DFT results

## CrRh [P4/mmm]
DFT-HSE06 results
density of states within about 0.2 eV of the Fermi level: 0.473 states/eV per atom
mean Fermi velocity: 7.093 10⁵ m/s
shear modulus (Hill average): 177.3 GPa
Young's modulus (Hill average): 444.1 GPa
elastic constant C11: 646.5 GPa
elastic constant C12: 75.34 GPa

## lanthanum diarsenide (LaAs2) [P2_1/m]
HSEsol results
remark: doubtful
density of states within about 0.2 eV of the Fermi level: 0.330 states/eV per atom

## Ru2LaGeSi [I4mm]
DFT-HSE06 results
density of states within about 0.2 eV of the Fermi level: 0.319 states/eV per atom

## In2Co2LaB [P4/mmm]
DFT-PBEsol results
density of states within about 0.2 eV of the Fermi level: 0.591 states/eV per atom
spin polarisation near the Fermi level: 23.07 %
shear modulus (Hill average): 66.81 GPa
Young's modulus (Hill average): 168.4 GPa
elastic constant C11: 225.9 GPa
elastic constant C12: 60.72 GPa

## antiperovskite InLa3O [Pm-3m]
PBEsol+SOC results
density of states within about 0.2 eV of the Fermi level: 0.606 states/eV per atom

## chromium diphosphide (CrP2) [C2/m], (100)-oriented surface, 7.1 Å thin film
DFT (LDA) results
density of states within about 0.2 eV of the Fermi level: 0.585 states/eV per atom

## vanadium monosulfide (VS) [P6_3mc]
optPBE-vdW results
density of states within about 0.2 eV of the Fermi level: 1.018 states/eV per atom
mean Fermi velocity: 2.120 10⁵ m/s
spin polarisation near the Fermi level: 11.66 %
largest spin moment on one atom: 2.400 μB

## HfAl2CdO6 [P-6m2], lattice fixed to that of CdGa2HfO6
DFT-PBEsol results
density of states within about 0.2 eV of the Fermi level: 0.098 states/eV per atom